DFT results

[vdW-DF-cx] LiTi2S4 (P-3m1, No. 164): interlayer sliding barrier = 3.97 meV Å⁻², interlayer sliding barrier (at the harder gap if there are two) = 3.97 meV Å⁻²
[r2SCAN+D4] γ-germanium monoselenide: interlayer sliding barrier = 1.19 meV Å⁻²
[r2SCAN+D4] hafnium disulphide (P63mc, No. 186): interlayer sliding barrier = 0.83 meV Å⁻², interlayer sliding barrier (at the harder gap if there are two) = 0.83 meV Å⁻²
[rev-vdW-DF2] TiMoS (P4/nmm, No. 129): interlayer sliding barrier = 11.30 meV Å⁻², interlayer sliding barrier (at the harder gap if there are two) = 11.30 meV Å⁻²
[r2SCAN+rVV10] K4TeI2 (P-3m1, No. 164): interlayer sliding barrier = 9.07 meV Å⁻², interlayer sliding barrier (at the harder gap if there are two) = 9.07 meV Å⁻²
[r2SCAN+rVV10] rhombohedral CrCl3 (R-3): interlayer sliding barrier = 0.96 meV Å⁻², interlayer sliding barrier (at the harder gap if there are two) = 0.96 meV Å⁻²
[r2SCAN+D4] gold monoselenide (Fmmm, No. 69): interlayer sliding barrier = 0.80 meV Å⁻², interlayer sliding barrier (at the harder gap if there are two) = 0.80 meV Å⁻²
[r2SCAN+rVV10] Sc2CI2 (R-3m, No. 166): interlayer sliding barrier = 1.13 meV Å⁻²